Simulation summary

## monoclinic Zr2PaLi3Se6 [C2/m]
r2SCAN results
mean Bader charge on lithium atoms: 0.91 e
mean Bader charge on protactinium atoms: 1.94 e
mean Bader charge on zirconium atoms: 1.72 e
mean Bader charge on selenium atoms: -1.35 e

## monoclinic TiKCl4 [C2/c]
r²SCAN+U+rVV10 results
mean Bader charge on potassium atoms: 0.88 e
mean Bader charge on titanium atoms: 1.93 e
mean Bader charge on chlorine atoms: -0.70 e

## tetragonal Ir2MgO6 [P42/mnm]
r2SCAN results
mean Bader charge on magnesium atoms: 1.76 e
mean Bader charge on iridium atoms: 2.08 e
mean Bader charge on oxygen atoms: -0.99 e

## cubic AlGdO3 [Pm-3m]
r2SCAN results
mean Bader charge on gadolinium atoms: 2.19 e
mean Bader charge on aluminum atoms: 2.60 e
mean Bader charge on oxygen atoms: -1.60 e

## La5NiFe4O15 [C2/m]
r²SCAN+U results
mean Bader charge on lanthanum atoms: 2.15 e
mean Bader charge on nickel atoms: 1.36 e
mean Bader charge on iron atoms: 1.90 e
mean Bader charge on oxygen atoms: -1.31 e

## hexagonal Y3LiSiS7 [P63]
r2SCAN results
mean Bader charge on lithium atoms: 0.88 e
mean Bader charge on yttrium atoms: 2.05 e
mean Bader charge on silicon atoms: 2.72 e
mean Bader charge on sulfur atoms: -1.39 e

## Cs4Re6S13 [C2/c]
r²SCAN+rVV10 results
mean Bader charge on cesium atoms: 0.82 e
mean Bader charge on rhenium atoms: 0.99 e
mean Bader charge on sulfur atoms: -0.71 e

## Tm4Ni13C4 [Cmmm]
r2SCAN results
mean Bader charge on thulium atoms: 1.65 e
mean Bader charge on nickel atoms: -0.21 e
mean Bader charge on carbon atoms: -0.98 e

## NaAg2GaF6 [P21/c]
r2SCAN results
mean Bader charge on sodium atoms: 0.90 e
mean Bader charge on silver atoms: 0.80 e
mean Bader charge on gallium atoms: 2.19 e
mean Bader charge on fluorine atoms: -0.78 e

## tetragonal In2ZrSc9 [P4/mmm]
r2SCAN results
mean Bader charge on scandium atoms: 0.83 e
mean Bader charge on zirconium atoms: -2.43 e
mean Bader charge on indium atoms: -2.36 e

## monoclinic Y2WO10Te2 [C2/c]
r2SCAN results
mean Bader charge on yttrium atoms: 2.33 e
mean Bader charge on tungsten atoms: 3.07 e
mean Bader charge on tellurium atoms: 2.39 e
mean Bader charge on oxygen atoms: -1.25 e

## AuIrSe4 [P2/m]
r2SCAN results
mean Bader charge on gold atoms: 0.15 e
mean Bader charge on iridium atoms: 0.26 e
mean Bader charge on selenium atoms: -0.10 e

## monoclinic Pt8CoFe2 [C2/m]
r2SCAN results
mean Bader charge on iron atoms: 0.96 e
mean Bader charge on cobalt atoms: 0.74 e
mean Bader charge on platinum atoms: -0.33 e

## Sr4AlNbO8 [P21/c]
r2SCAN results
mean Bader charge on strontium atoms: 1.61 e
mean Bader charge on aluminum atoms: 2.54 e
mean Bader charge on niobium atoms: 2.81 e
mean Bader charge on oxygen atoms: -1.47 e

## orthorhombic SnHgBaS4 [Pnn2]
r²SCAN+rVV10 results
mean Bader charge on barium atoms: 1.54 e
mean Bader charge on mercury atoms: 0.58 e
mean Bader charge on tin atoms: 1.59 e
mean Bader charge on sulfur atoms: -0.93 e

## orthorhombic SnScCuTe3 [Pnma]
r²SCAN+rVV10 results
mean Bader charge on copper atoms: 0.13 e
mean Bader charge on scandium atoms: 1.66 e
mean Bader charge on tin atoms: 0.82 e
mean Bader charge on tellurium atoms: -0.87 e

## triclinic ordered Ge0.3125Si0.6875 [P1]
r2SCAN results
mean Bader charge on germanium atoms: -0.26 e
mean Bader charge on silicon atoms: 0.12 e

## monoclinic Ca2BaSi2 [P21/m]
r2SCAN results
mean Bader charge on barium atoms: 1.17 e
mean Bader charge on calcium atoms: 1.30 e
mean Bader charge on silicon atoms: -1.89 e

## BaCu2BSe4 [I-42m]
r2SCAN results
mean Bader charge on barium atoms: 1.42 e
mean Bader charge on copper atoms: 0.46 e
mean Bader charge on boron atoms: 0.87 e
mean Bader charge on selenium atoms: -0.80 e

## C20H12FeN8Pt [P-1]
r²SCAN+rVV10 results
mean Bader charge on iron atoms: 1.42 e
mean Bader charge on platinum atoms: 0.62 e
mean Bader charge on carbon atoms: 0.28 e
mean Bader charge on nitrogen atoms: -1.08 e
mean Bader charge on hydrogen atoms: 0.09 e

## monoclinic Zr2CrLi2S6 [C2/m]
r2SCAN results
mean Bader charge on lithium atoms: 0.91 e
mean Bader charge on chromium atoms: 1.39 e
mean Bader charge on zirconium atoms: 2.09 e
mean Bader charge on sulfur atoms: -1.23 e

## tetragonal Al4Au4Ba [I4/m]
r2SCAN results
mean Bader charge on barium atoms: 1.39 e
mean Bader charge on gold atoms: -2.15 e
mean Bader charge on aluminum atoms: 1.81 e

## orthorhombic Pd4Ca3As4 [Pmmm]
r2SCAN results
mean Bader charge on calcium atoms: 1.45 e
mean Bader charge on palladium atoms: -0.48 e
mean Bader charge on arsenic atoms: -0.61 e

## C12H21NO [P21]
r²SCAN+rVV10 results
mean Bader charge on carbon atoms: 0.11 e
mean Bader charge on hydrogen atoms: 0.04 e
mean Bader charge on oxygen atoms: -1.20 e
mean Bader charge on nitrogen atoms: -1.05 e